BiPOS2 (P4/nmm) was studied in BEEF-vdW, where its V/N equals 19.1 A^3/atom.

Within r2SCAN+U, Li2CeNiO4 (I-4m2) is found to have a V/N of 10.8 A^3/atom.

KClF6 (R-3) was studied in rMS-RPBEl (remark: doubtful), where its V/N equals 18.1 A^3/atom.

Ca2TaPt3Si4 (P-4m2) was studied in r2SCAN, where its V/N equals 17.9 A^3/atom.